Computed values

CdVO₃ (No. 62); PBEsol+DMFT at 600 K; magnetic-ion contribution to the states at the poorer edge of that gap: 80 %
Zn₃ScS₄ (No. 65); HSE; V/N: 17 Å³/atom
TlCeMgS₃ (No. 62); r²SCAN+rVV10; minimum Mg–S interatomic distance: 2.40 Å; minimum Ce–S interatomic distance: 2.88 Å; minimum Tl–S interatomic distance: 3.02 Å
Cd₂Cr₃O₈ (No. 2); HSE; calculated VBM–CBM gap: 2.0 eV
monolayer SnS₂ contacted by V(110); r²SCAN+rVV10 with HSE06 band edges (remark: the sheet didn't stay whole; this method failed a lab check: a barrier's change between two contacts, against spectra); barrier height ΦBn: 1.16 eV; barrier height ΦBp: 1.30 eV
delafossite-type CuNbN₂, N 1s level; HSE; EB referred to the valence-band maximum (VBM): 394.95 eV
NpPt₆B₂ (No. 191); r²SCAN; mean atoms-in-molecules (AIM) basin volume for Np: 20.2 Å³; mean atoms-in-molecules (AIM) basin volume for Pt: 19.6 Å³; mean atoms-in-molecules (AIM) basin volume for B: 5.8 Å³
BaCu₄TiO(PO₄)₄ (No. 90); r²SCAN; ΔE_hull: 0.0 meV atom⁻¹; E_coh: 5.31 eV/atom; density: 4.21 g/cc
LaCdAsTe (P-3m1), (0001) surface; r²SCAN+rVV10; surface energy σ: 0.1 J/m2
Ta5B6 (Cmmm), at 600 K; r²SCAN; cubic anharmonicity of the forces at classical thermal amplitudes as a percentage of the harmonic term: 14; percentage share of four-phonon interactions in the scattering of heat-conducting phonons: 7; coherence contribution to lattice thermal conductivity in percent: 2
BaCu₃Ga₂ (No. 12); r²SCAN; orbital-resolved DOS at EF for Ba 5d (eV⁻¹ per Ba atom): 0.68; orbital-resolved DOS at EF for Cu 3d (eV⁻¹ per Cu atom): 0.12; orbital-resolved DOS at EF for Ga 4s (eV⁻¹ per Ga atom): 0.064; orbital-resolved DOS at EF for Ga 4p (eV⁻¹ per Ga atom): 0.68
Nb₃W₂Mo₂ (No. 2); r²SCAN; tungsten electric field gradient (Vzz): -4.16 ×10²¹ V/m²; asymmetry parameter of the electric field gradient at W: 0.80; molybdenum electric field gradient (Vzz): 2.50 ×10²¹ V/m²; asymmetry parameter of the electric field gradient at Mo: 0.62; magnitude of e²qQ/h at the Mo site: 1.33 MHz; position of the highest-frequency peak in the molybdenum NQR spectrum: 0.375 MHz
C₃₄H₂₄F₆MnN₄O₈ (No. 2); r²SCAN+rVV10; mean atoms-in-molecules (AIM) basin volume for N: 14.5 Å³; mean atoms-in-molecules (AIM) basin volume for H: 5.0 Å³; mean atoms-in-molecules (AIM) basin volume for Mn: 10.2 Å³; mean atoms-in-molecules (AIM) basin volume for C: 9.3 Å³; mean atoms-in-molecules (AIM) basin volume for O: 16.8 Å³; mean atoms-in-molecules (AIM) basin volume for F: 15.6 Å³
Ti₆GeTe₂ (No. 189); r²SCAN; mean atoms-in-molecules (AIM) charge on Ti: 0.95 e; mean atoms-in-molecules (AIM) charge on Ge: -2.21 e; mean atoms-in-molecules (AIM) charge on Te: -1.74 e
BaLa4Si3O13 (P-6); HSE; κL along the highest-κL direction (HSE06, 300 K): 1.84 W m-1 K-1
PNF2 (Cmc21), holes; r²SCAN + spin-orbit coupling; thermopower S with 1e+18 carriers/cm³ at 900 K: 881 μV/K; thermopower S with 1e+19 carriers/cm³ at 900 K: 683 μV/K; thermopower S with 1e+20 carriers/cm³ at 900 K: 484 μV/K; thermopower S with 1e+21 carriers/cm³ at 900 K: 286 μV/K